At the r²SCAN level, cubic potassium indium plutonium oxide K2InPuO6 (#225) shows a net magnetic moment μ of 0.00 μB/atom. According to r2SCAN+rVV10 with HSE06 band edges, a cubic InP(100)/tetragonal SnO(001) junction has a valence band discontinuity ΔEv (positive if higher in InP) of -0.767 eV and a conduction band discontinuity ΔEc (positive if higher in InP) of 0.373 eV. According to r2SCAN and r2SCAN+rVV10, monoclinic ordered Hf0.5Zr0.5Se0.5S2.5 (#6) (remark: signs depend on the cell's orientation) has a 53 component of the linear electro-optic tensor r of -0.31 pm/V, a 31 component of the linear electro-optic tensor r of -0.30 pm/V, a 42 component of the linear electro-optic tensor r of -0.19 pm/V and a 23 component of the linear electro-optic tensor r of 0.04 pm/V. According to r²SCAN, monoclinic Ir2O2F3 (#15) has an iridium 5d occupation number per atom of 6.8, an occupied Ir 5d band centre relative to EF of -3.33 eV, an oxygen 2p occupation number per atom of 4.8, an occupied O 2p band centre relative to EF of -6.08 eV, a fluorine 2p occupation number per atom of 5.6 and an occupied F 2p band centre relative to EF of -6.11 eV. At the r2SCAN+rVV10 level, tetragonal potassium copper arsenide KCu2As (#141) shows an incompressibility of 41 GPa. According to r²SCAN, orthorhombic cesium difluorophosphate (#62) has a frequency of the strongest IR mode of 1310 cm^-1, a band strength A of the most intense IR absorption of 647 km/mol, a total IR intensity of 1852 km/mol and a highest infrared-active longitudinal optical mode frequency of 1360 cm^-1. According to rev-vdW-DF2, HgMgSe2 (Pmmn) has a mean atomic volume of 27.2 Å3/atom. According to r²SCAN, tetragonal Ag2MgGeTe4 (#121) (temperature: 300) has a lattice thermal conductivity along the most conductive direction at 300 K (BTE, r2SCAN) of 1.22 W m-1 K-1, a mean κ_lat at 300 K with no phonon–isotope scattering (r2SCAN phonon BTE) of 1.11 W m-1 K-1, a 4-phonon to total scattering rate ratio τ_4ph⁻¹/τ_tot⁻¹ for heat-carrying modes at 300 K (r2SCAN) of 25 %, a cutoff MFP giving half of the total lattice thermal conductivity at 300 K by the BTE with the r2SCAN meta-GGA of 23.2 nm, a lattice contribution to the thermal conductivity along a at 300 K (Boltzmann transport, r2SCAN functional) of 1.22 W m-1 K-1 and a b-axis κl at T = 300 K obtained by solving the BTE with the r²SCAN functional of 1.22 W m-1 K-1. At the r²SCAN level, D019 WIr3 (P63/mmc) shows a reflectivity (450 nm) of 59 %, a reflectivity (550 nm) of 57 %, a reflectivity (633 nm) of 55 % and a reflectivity (650 nm) of 55 %. At the WC level, orthorhombic intermetallic MgCdZn (#74) shows a mean density of states in a window of roughly ±0.2 eV centred on EF of 0.251 states/eV per atom. According to r2SCAN+SOC, tetragonal intermetallic Ir2CoGa (#123) has an anisotropy constant K of 5.47 MJ/m³, an anisotropy energy E_ani of 1.8 meV per magnetic atom, a μ₀H_K of 21 T, a hardness parameter κ of 3.97, a theoretical maximum energy product of 87 kJ/m³ and a spin part of the magnetisation of 0.66 T. According to OFR2, Heusler Ru2MnSi (#225) has a Mn spin magnetic moment ms of 2.96 μB. At the r²SCAN level, BaSrRhO3 (C2/m) (at 600 K) shows an ω at 50% κph accumulation (100 nm grains) of 71 cm^-1 and an ω at 90% κph accumulation (100 nm grains) of 237 cm^-1. According to r2SCAN+SOC, Mg4AuCu2Ga (R-3m) has a mean atomic volume of 16.4 Å3/atom. At the r2SCAN+U level, orthorhombic zinc nickel platinum oxide ZnNiPtO4 (#74) (at 300 K) shows a median mean free path (MFP) of heat-conducting phonons of 230 nm, a median velocity of the phonons responsible for heat conduction of 2.9 km/s and a median τ of heat-carrying phonons of 69 ps. According to r²SCAN, triclinic V4MnNiIrSn (#1) has a net magnetic moment μ of 0.11 μB/atom. According to r²SCAN, tetragonal intermetallic BaAg2Al2 (#139) has a partial DOS of Ba 5d states at EF per eV and Ba atom of 0.68, a partial DOS of Ag 4d states at EF per eV and Ag atom of 0.060 and a partial DOS of Al 3p states at EF per eV and Al atom of 0.68. At the r²SCAN level, trigonal ordered Sr0.5Ca0.5NiAs (#164) shows an arsenic electric field gradient (Vzz) of -0.41 ×10²¹ V/m², an As quadrupolar asymmetry parameter ηQ of 0.00, an As quadrupolar coupling magnitude of 3.11 MHz and a position of the highest-frequency peak in the arsenic NQR spectrum of 1.55 MHz. At the r²SCAN level, mückeite (BiCuNiS3) (remark: without LO-TO splitting) shows a top zone-centre optical mode of 354 cm^-1. According to r²SCAN, orthorhombic intermetallic NbRuIrMo (#47) has a density of 13.16 g/cm3, an average nearest-neighbour interatomic distance of 2.756 Å, a lattice parameter a of 3.819 Å, a lattice parameter b of 3.975 Å, a lattice parameter c of 4.006 Å and a mean bond length between the Mo site and its 12 nearest neighbours of 2.782 Å. At the r2SCAN+rVV10 level, a film of cubic SrO(100) on hexagonal GaN(10-10) shows a W_sep of 1.04 J/m², a minimum interfacial distance of 1.97 Å and an interface dipole (ID) of -2.81 eV. At the r2SCAN+rVV10 level, monoclinic Hf2SbSe6 (#12) shows a layer thickness d (between outermost atomic centres) of 3.17 Å, a lattice strain on going from bulk to free-standing monolayer of 0.0 %, a repeat distance per layer in the bulk of 6.31 Å and a shortest interlayer contact distance d_min of 3.61 Å. According to r²SCAN, orthorhombic yttrium nickel selenide Y7Ni2Se2 (#44) has a heat of formation of -0.90 eV/atom. According to r²SCAN, orthorhombic intermetallic La2Mg4AgAu (#38) (remark: metallic, and in good metals electrons carry most of the heat) has a B/G ratio of 2.04, a longitudinal speed of sound of 3.89 km/s, a speed of sound (transverse waves) of 2.12 km/s, a Debye velocity of 2.36 km/s, a θD of 240 K and a minimum phonon thermal conductivity of 0.53 W m-1 K-1.